{"formula": "Mo2TaTe4Se2", "sg": "R3m", "xc": "r²SCAN+rVV10", "total magnetic moment per formula unit [μB]": 0.00}